compound, symmetry, functional, result
wurtzite SiGe, -, GFN1-xTB (tight binding), volume of the unit cell 92.64 Å³; number of formula units Z 2; volume per atom 23.16 Å³
Li4AgCl5, R-3m, PET-MAD-S 1.6 (machine-learned potential), "volume of the unit cell (hexagonal axes, Z = 3) 533.8 Å³"
Bi3SbO2S4, Cm, SevenNet-0 (machine-learned potential), volume of the unit cell (20 atoms) 479.6 Å³
Pt2Ag3Au3, Fmmm, DFT (LDA), volume of the unit cell (Z = 4) 508.6 Å³
Li2HfZr3N6, C2/m, DFT (r2SCAN), volume of the unit cell 279.1 Å³; number of formula units Z 2; volume per atom 11.63 Å³
CaZr2Pt3, P4/mmm, N12, volume of the unit cell (6 atoms) 118.0 Å³
ordered Sb2S1.5Te1.5, C2/m, DFT (LDA), volume of the unit cell (20 atoms) 540.5 Å³; volume per atom 27.02 Å³
CaPbGe2Cl14, P-31c, vdW-DF-cx, volume of the unit cell 1188 Å³; number of atoms in the cell 36; volume per atom 32.99 Å³